Simulation summary

| Formula | Space group | Case | Functional | Remark | Result |
|---|---|---|---|---|---|
| YMgCu4 | F-43m | dilute Al solute | r2SCAN meta-GGA | it replaces Cu; with a chemical potential of -0.24 eV for the replaced atom | solution energy E_sol (elemental solute reference) -0.80 eV |
| C54-TiSi2 | - | isolated In solute atom | r2SCAN meta-GGA | it replaces Si; with a chemical potential of 0.0 eV for the replaced atom | solution energy E_sol (elemental solute reference) 1.76 eV |
| Ti7TaC8 | Fm-3m, No. 225 | isolated Si solute atom | r2SCAN meta-GGA | it replaces C; with a chemical potential of -1.02 eV for the replaced atom | solution energy E_sol (elemental solute reference) 2.36 eV |
| L10 FePt | P4/mmm | dilute Co solute | r2SCAN meta-GGA | it replaces Fe; with a chemical potential of -0.43 eV for the replaced atom | solution energy E_sol (elemental solute reference) -0.25 eV |
| Ti2GeSi | P21/m | dilute Ru solute | r2SCAN meta-GGA | it replaces Ti; with a chemical potential of -1.33 eV for the replaced atom | solution energy E_sol (elemental solute reference) 0.24 eV |
| Ti2GeSi3 | C2221 | dilute B solute on Si's site | r2SCAN meta-GGA | with a chemical potential of -0.05 eV for the replaced atom | solution energy E_sol (elemental solute reference) 1.67 eV |
| Mn2CoGe | Imm2, No. 44 | isolated Ca solute atom | r2SCAN meta-GGA | it replaces Mn; with a chemical potential of -0.17 eV for the replaced atom | solution energy E_sol (elemental solute reference) 1.47 eV |
| NbAs | I41md, No. 109 | isolated Ru solute atom | r2SCAN meta-GGA | it replaces Nb; with a chemical potential of -1.35 eV for the replaced atom | solution energy E_sol (elemental solute reference) 0.83 eV |
| DyTiGe | P4/nmm, No. 129 | isolated In solute atom | r2SCAN meta-GGA | it replaces Ge; with a chemical potential of -2.39 eV for the replaced atom | solution energy E_sol (elemental solute reference) -0.71 eV |
| Ti7NbN8 | Fm-3m, No. 225 | isolated Si solute atom | r2SCAN meta-GGA | it replaces Nb; with a chemical potential of -1.65 eV for the replaced atom | solution energy E_sol (elemental solute reference) 0.42 eV |
| FeB-type TiB | - | isolated Cu solute atom | r2SCAN meta-GGA | it replaces B; with a chemical potential of -1.79 eV for the replaced atom | solution energy E_sol (elemental solute reference) 1.58 eV |
| Rh | - | isolated Al solute atom | r2SCAN meta-GGA | it replaces Rh | solution energy E_sol (elemental solute reference) -2.01 eV; solution energy E_sol at solute saturation 0.32 eV; volume change ΔV -0.3 Å³ per solute atom; vacancy–solute binding energy at the most strongly binding neighbor site -0.11 eV |
| NbNiP | Pnma | dilute Bi solute | r2SCAN meta-GGA | it replaces P; with a chemical potential of -1.51 eV for the replaced atom | solution energy E_sol (elemental solute reference) 2.96 eV |
| Pd3S | Cmcm, No. 63 | isolated Mn solute atom | r2SCAN meta-GGA | it replaces Pd; with a chemical potential of -0.06 eV for the replaced atom | solution energy E_sol (elemental solute reference) -0.82 eV |
| SrNiGe3 | I4mm | dilute P solute | r2SCAN meta-GGA | it replaces Ge; with a chemical potential of -0.12 eV for the replaced atom | solution energy E_sol (elemental solute reference) -0.53 eV |
| MoCoB | Pnma | dilute Si solute | r2SCAN meta-GGA | it replaces B; with a chemical potential of -1.15 eV for the replaced atom | solution energy E_sol (elemental solute reference) -0.59 eV |
| full-Heusler Co2FeAl | - | isolated Si solute atom | r2SCAN meta-GGA | it replaces Al; with a chemical potential of -1.12 eV for the replaced atom | solution energy E_sol (elemental solute reference) -1.51 eV |
| NiSi | Pmmn, No. 59 | isolated Sb solute atom | r2SCAN meta-GGA | it replaces Si; with a chemical potential of -0.16 eV for the replaced atom | solution energy E_sol (elemental solute reference) 2.21 eV |
| ω-Hf | - | isolated Al solute atom | r2SCAN meta-GGA | it replaces Hf | solution energy E_sol (elemental solute reference) -0.46 eV; volume change ΔV -4.2 Å³ per solute atom |
| Co3Ga2Ge | Cmmm, No. 65 | isolated Fe solute atom | r2SCAN meta-GGA | it replaces Ge; with a chemical potential of -0.21 eV for the replaced atom | solution energy E_sol (elemental solute reference) -1.04 eV |
| SrCuBi | P63/mmc, No. 194 | isolated P solute atom | r²SCAN+rVV10 | it replaces Bi; with a chemical potential of -0.19 eV for the replaced atom | solution energy E_sol (elemental solute reference) -0.83 eV |
| BaRu2Ge2 | Fddd | dilute Ir solute | r2SCAN meta-GGA | it replaces Ru; with a chemical potential of -0.4 eV for the replaced atom | solution energy E_sol (elemental solute reference) -0.98 eV |
| Ti2Ag | I4/mmm | dilute Ta solute | r2SCAN meta-GGA | it replaces Ti; with a chemical potential of -0.03 eV for the replaced atom | solution energy E_sol (elemental solute reference) 0.52 eV |
| YNi2Si | Pnma, No. 62 | isolated As solute atom | r2SCAN meta-GGA | it replaces Si; with a chemical potential of -1.57 eV for the replaced atom | solution energy E_sol (elemental solute reference) -1.57 eV |